Within DFT-r2SCAN, Sc3P(111) (Pnma) is found to have a surface formation energy of 1.5 J/m².